| crystal | space group | case | theory | remark | formation energy with Fermi level in mid gap [eV] |
|---|---|---|---|---|---|
| titanium tetrafluoride | Pnma | Ta dopant on a Ti site (TaTi), growth environment most conducive to this defect, lattice site 4c (0.07, 0.25, 0.14) | r2SCAN+rVV10 with HSE06 band edges | further charges may be stable; Its formation energy is below zero at every Fermi level, so either the crystal takes up this defect in bulk, or a competing phase that would limit it isn't listed | -1.77 |